| compound | space group | theory | remark | result |
|---|---|---|---|---|
| h-ScN | - | r2SCAN meta-GGA | - | unit cell volume (4 atoms) 54.03 Å³ |
| Ge2N2O | Cmc21 | BEEF-vdW | - | volume of the conventional unit cell 284.5 Å³; number of formula units Z 4 |
| hexagonal Th2CoAu3 | P-6m2 | MACE-MPA-0 (machine-learned potential) | - | conventional cell volume (6 atoms) 133.5 Å³ |
| BiSc6Se3 | P21/m | r2SCAN meta-GGA | - | unit cell volume 454.2 Å³; number of formula units Z 2 |
| cubic YP | Fm-3m | CHGNet 0.3.0 (machine-learned potential) | - | unit cell volume 183.0 Å³; number of formula units Z 4; volume per atom 22.87 Å³ |
| rhombohedral MgHg4SSe4 | R3m | DFT-LDA | - | conventional cell volume (hexagonal axes) 810.2 Å³; number of atoms in the cell 30 |
| rhombohedral NaNCO | R3m | PET-OMat-S (machine-learned potential) | - | unit cell volume (hexagonal axes, 12 atoms) 177.9 Å³; volume per atom 14.82 Å³ |
| Nb6AsSeS6 | Pm | r2SCAN meta-GGA | - | unit cell volume 281.4 Å³; number of atoms in the cell 14 |
| cubic Li4SiO4 | P-43m | HSE06 hybrid DFT | - | cell volume (9 atoms) 76.23 Å³ |
| orthorhombic WZnAl2 | Fmmm | GGA-PBEsol | doubtful: it relaxed to a cell whose proportions differ from the given one's by over 8% | cell volume V 231.9 Å³; number of formula units Z 4 |
| trigonal CsCdTlCl6 | P312 | MS-PBEl | - | conventional cell volume (9 atoms) 334.3 Å³; volume per atom 37.15 Å³ |
| cubic Ba2AlNbO6 | Fm-3m | SevenNet-0+D3(BJ) (machine-learned potential) | - | unit cell volume 516.5 Å³; number of formula units Z 4 |
| tetragonal CrNbWO6 | P4_2nm | r²SCAN+U | - | conventional cell volume 196.9 Å³; number of atoms in the cell 18 |
| Li2PdF3Cl | Amm2 | PET-MAD-S 1.6 (machine-learned potential) | - | cell volume 194.1 Å³; number of atoms in the cell 14 |
| orthorhombic BeZnMg6S8 | Amm2 | GGA-PBEsol | - | volume of the conventional unit cell 669.3 Å³; number of formula units Z 2; volume per atom 20.91 Å³ |
| Ta3WMo2 | P4/mmm | r2SCAN meta-GGA | - | unit cell volume (Z = 1) 100.0 Å³; volume per atom 16.67 Å³ |
| monoclinic Ta2RhAu3 | Pm | HSE06 hybrid DFT | - | conventional cell volume 99.43 Å³; number of formula units Z 1; volume per atom 16.57 Å³ |
| tetragonal AgLi2PSe4 | I-42m | GGA-PBEsol | - | conventional cell volume (16 atoms) 361.3 Å³ |
| orthorhombic BaCdSe2 | Pnma | LAK | - | unit cell volume (16 atoms) 514.4 Å³ |
| orthorhombic Mg2Cd3Se2Te3 | F222 | SevenNet-0 (machine-learned potential) | - | unit cell volume 1316 Å³; number of formula units Z 4 |
| Cr2GeSb4O13 | P-1 | r²SCAN+U | - | unit cell volume 470.8 Å³; number of formula units Z 2 |
| orthorhombic IrPtO4 | Cmmm | SevenNet-0 (machine-learned potential) | - | cell volume V (12 atoms) 134.1 Å³ |
| monoclinic SrTcN3 | C2/c | r2SCAN meta-GGA | - | cell volume 662.8 Å³; number of atoms in the cell 40; volume per atom 16.57 Å³ |
| orthorhombic AuMn2CoO4 | Pmmm | MACE-MPA-0 (machine-learned potential) | - | cell volume V 92.17 Å³; number of atoms in the cell 8 |